Simulation summary

r2SCAN gives Al2 Be1 C2 in P6_3/mmc a total spin moment per formula unit of 0.00 μB. r²SCAN+rVV10 predicts that Co1 Ta1 in P4/nmm (remark: another spin order may be lower) has a magnetic moment per formula unit of 1.24 μB. optB86b-vdW predicts that Ni3 O6 Te1 in R3 has a magnetic moment of 2.0 μB per formula unit. r2SCAN predicts that Ag4 Pd5 Sm1 in P4/mmm (remark: 4f moments left out) has a net magnetic moment of 0.00 μB per formula unit. r2SCAN gives Cs2 Ge1 Li2 O4 in P-1 a net moment of 0.00 μB/formula unit. r2SCAN gives KMgBS3 in P213 a M_tot of 0.00 μB per formula unit. mBEEF gives Co2 Ga2 Hf1 Ir2 Ti1 in P-4m2 (remark: other calculations of this phase find no net moment) a magnetic moment per formula unit of 2.00 μB. PBE predicts that Ag1 Co2 Ir1 in P3m1 (remark: another spin order may be lower) has a magnetic moment of 3.67 μB per formula unit. r2SCAN gives Cr3 Ga1 N2 in Cmcm a magnetic moment of 0.00 μB/formula unit. r2SCAN predicts that Cs2KPd3Tl4 in R3m has a magnetic moment per formula unit of 0.00 μB. PBEsol predicts that Co2 Ni1 Pt1 in I4/mmm (remark: another spin order may be lower) has a net moment per formula unit of 4.53 μB. r2SCAN predicts that Cr1 Cu1 P2 Se6 in C2 has a total spin moment of 2.96 μB/formula unit.